Computed values

r2SCAN+U gives Bi17W3O33 [P1] an effective mass of electrons at an angle of 22° to [10−1] of 1.3 mₑ, an effective mass of electrons at an angle of 24° to [111] of 2.3 mₑ and an effective mass of electrons at an angle of 12° to [1−11] of 4.5 mₑ.

r2SCAN meta-GGA predicts that Hg2CdZnS4 [I-42m] has an ab-plane effective electron mass of 0.10 mₑ and a conduction-band effective mass along c of 0.12 mₑ.

r2SCAN meta-GGA gives Cu₂MgV₂O₈ [#12] an electron effective mass along [010] of 7.6 mₑ and a conduction-band effective mass along c of 12 mₑ.

r2SCAN+rVV10 predicts that Tl₂ZnCl₂F₂ [#12] has an electron effective mass at 11° from the a axis of 0.36 mₑ and a me* perpendicular to that axis of 0.47 mₑ.

r2SCAN meta-GGA predicts that yttrium sulfide (Y₂S₃) [#62] has an electron effective mass along [010] of 0.39 mₑ, a conduction-band effective mass along c of 0.51 mₑ and an electron effective mass along [100] of 0.61 mₑ.

r2SCAN+U predicts that Rb₃MoF₆ [#14] has an electron eff. mass (16° off the (100) normal) of 0.52 mₑ and a me* perpendicular to that axis of 0.53 mₑ.

r2SCAN meta-GGA predicts that BaLaCuCmO₅ [#65] has a conduction-band effective mass along c of 3.0 mₑ, an electron effective mass along [100] of 33 mₑ and an electron effective mass along [010] of 34 mₑ.

r2SCAN+rVV10 predicts that RbAuBr₃ [#12] has a conduction-band effective mass along c of 0.085 mₑ and an electron effective mass along [010] of 0.24 mₑ.

r2SCAN+rVV10 gives C₉H₁₃NO₄ [#4] an electron effective mass along [100] of 3.7 mₑ, an electron effective mass along [010] of 7.3 mₑ and an out-of-plane (⊥ ab) electron effective mass m* of 27 mₑ.

r2SCAN meta-GGA predicts that La₃ScS₆ [#58] has a conduction-band effective mass along c of 0.40 mₑ, an electron effective mass along [010] of 0.68 mₑ and an electron effective mass along [100] of 0.71 mₑ.

r2SCAN+rVV10 predicts that RbCaSb [#129] has an ab-plane effective electron mass of 0.92 mₑ and a conduction-band effective mass along c of 0.44 mₑ.

r2SCAN meta-GGA predicts that Na₂TcCl₂F₄ [#12] has an electron eff. mass (22° off the (100) normal) of 5.4 mₑ and an electron effective mass along [010] of 11 mₑ.

r2SCAN+rVV10 gives Mg5(CO3)4(OH)2·4H2O [P21/c] an electron effective mass along [010] of 0.60 mₑ, a conduction-band effective mass along c of 0.62 mₑ and an effective electron mass along a* of 0.72 mₑ.

r2SCAN meta-GGA predicts that InF3 [R-3c] has an ab-plane effective electron mass of 0.53 mₑ and a conduction-band effective mass along c of 0.47 mₑ.

r2SCAN meta-GGA gives Li₄CuNpO₆ [#5] an electron effective mass along [100] of 3.9 mₑ and an electron effective mass along [010] of 39 mₑ.

r2SCAN meta-GGA predicts that CaAlTaO5 [C2/c] has an electron effective mass me* at 12° from c of 0.53 mₑ, an electron eff. mass (12° off the (100) normal) of 2.4 mₑ and an electron effective mass along [010] of 3.5 mₑ.

r2SCAN meta-GGA predicts that AcAgOS [#129] has an ab-plane effective electron mass of 0.28 mₑ and a conduction-band effective mass along c of 0.37 mₑ.

r2SCAN+rVV10 predicts that C₁₀H₇ClO [#33] has an electron effective mass along [100] of 1.7 mₑ, a conduction-band effective mass along c of 2.0 mₑ and an electron effective mass along [010] of 6.9 mₑ.

r2SCAN meta-GGA gives Hg₂ZnS₃ [#36] an electron effective mass along [100] of 0.093 mₑ, an electron effective mass along [010] of 0.094 mₑ and a conduction-band effective mass along c of 0.095 mₑ.

r2SCAN meta-GGA predicts that Cs₂K₄Be₂O₅ [#12] has an electron eff. mass (18° off the (100) normal) of 0.41 mₑ and a me* perpendicular to that axis of 0.46 mₑ.

r2SCAN+rVV10 predicts that HgPSeS₂ [#2] has an electron effective mass at 22° from the a axis of 0.30 mₑ, an effective electron mass at 19° to the b* axis of 0.47 mₑ and an electron effective mass me* at 16° from c of 1.2 mₑ.

r2SCAN+U gives LiMn2O2(SO4)2 [P1] a conduction-band effective mass along c of 0.25 mₑ.

r2SCAN meta-GGA gives SrZnP₁₄ [#62] an electron effective mass along [010] of 0.49 mₑ, a conduction-band effective mass along c of 0.72 mₑ and an electron effective mass along [100] of 5.1 mₑ.

r2SCAN+U gives LaUCl₆ [#174] a conduction-band effective mass along c of 46 mₑ.